First-principles data

formula	space group	theory	electron effective mass for density of states calculations [m_0]	effective conduction band density of states (300 K) [cm^-3]	energy difference from the first conduction band to the next with the same spin [eV]	hole effective mass [m_0]	DOS effective mass m*_DOS (holes) [m_0]	VB effective density of states at 300 K [cm^-3]
TiCr3Na3O8	R-3m	r2SCAN+U	6.7	4.3e+20	0.00	4.8	5.9	3.6e+20